Computed values

Within r2SCAN meta-GGA, MoN (molybdenum nitride) (P63/mmc, hexagonal) is found to have a unit cell volume (Z = 4) of 79.92 Å³.

Within r2SCAN meta-GGA, ZrV2H6 (zirconium vanadium hydride) (I4/mmm, tetragonal) is found to have a unit cell volume of 133.9 Å³, a number of formula units Z of 2 and a volume per atom of 7.440 Å³.

Within DFT (PBEsol), intermetallic CrZn12 (Im-3, cubic) (remark: not the ground state) is found to have a conventional cell volume of 377.4 Å³, a number of atoms in the cell of 26 and a volume per atom of 14.52 Å³.

Within DFT (PBE), fcc Ir (Fm-3m) is found to have a conventional cell volume (4 atoms) of 58.13 Å³ and a volume per atom of 14.53 Å³.

Within DFT (PBE), CsK2As (cesium potassium arsenide) (P4/mmm, tetragonal) is found to have a unit cell volume (4 atoms) of 308.8 Å³.

CuGaTe2 (copper gallium telluride) (R-3m, rhombohedral) was studied in DFT (PBE), where its cell volume V (hexagonal axes, 12 atoms) equals 276.2 Å³ and its volume per atom equals 23.02 Å³.

intermetallic Ti4MnCo5 (P4/mmm, tetragonal) was studied in SevenNet-0 (machine-learned potential), where its volume of the conventional unit cell (Z = 1) equals 128.8 Å³.

Within PET-OMat-S+D3(BJ) (machine-learned potential), PtS2 (platinum sulfide) (P-3m1, trigonal) is found to have a volume of the unit cell of 51.75 Å³ and a number of formula units Z of 1.

Within DFT (PBEsol), Cu2Pt (Immm) is found to have a unit cell volume (Z = 2) of 76.32 Å³ and a volume per atom of 12.72 Å³.

WRh3 (P63/mmc) was studied in HSE06 hybrid DFT, where its unit cell volume (8 atoms) equals 110.6 Å³ and its volume per atom equals 13.82 Å³.

Within OFR2, intermetallic YV2Sn2 (I4/mmm, tetragonal) is found to have a cell volume V (Z = 2) of 203.8 Å³.

intermetallic ScMnCo3Ni (R3m, rhombohedral) was studied in r2SCAN meta-GGA, where its cell volume (hexagonal axes, Z = 3) equals 232.0 Å³.

Within DFT (PBE), Lu4CoNi2Ge12 (lutetium cobalt nickel germanide) (Pmm2, orthorhombic) is found to have a cell volume of 346.8 Å³ and a number of atoms in the cell of 19.

Within HSE03, intermetallic Cd4LaY (F-43m, cubic) is found to have a unit-cell volume (Z = 4) of 611.0 Å³.

intermetallic YMgPd (P-62m, hexagonal) was studied in r2SCAN meta-GGA, where its unit cell volume (9 atoms) equals 194.9 Å³ and its volume per atom equals 21.66 Å³.

Within PBE+U, Rb2MgFe3F12 (rubidium magnesium iron fluoride) (C2/m, monoclinic) is found to have a cell volume V (36 atoms) of 580.0 Å³.